DFT results

PBE0 gives HfAuGa (space group F-43m) a unit cell volume (12 atoms) of 242.0 Å³.

SevenNet-l3i5 (machine-learned potential) predicts that AlBN2 (space group P3m1) has a unit cell volume (4 atoms) of 33.39 Å³.

r2SCAN+rVV10 gives Li2MoS4 (space group I-42m) a unit cell volume of 331.7 Å³ and a number of formula units Z of 2.

HSE06 hybrid DFT predicts that SrCu3O4 (space group Cmmm) has a unit cell volume of 215.5 Å³ and a number of atoms in the cell of 16.

r2SCAN meta-GGA gives Sc3YAl2N6 (space group Pmm2) a unit cell volume of 132.7 Å³ and a number of formula units Z of 1.

optB88-vdW gives La2Pt3Ag3 (space group Amm2) a unit cell volume of 341.8 Å³ and a number of formula units Z of 2.

r2SCAN meta-GGA gives Y2RuSi2 (space group C2/m) a unit cell volume of 395.4 Å³ and a number of formula units Z of 4.

MACE-MPA-0 (machine-learned potential) gives Y2O3 (yttrium oxide) (space group Pbcn) a unit cell volume (Z = 4) of 289.1 Å³.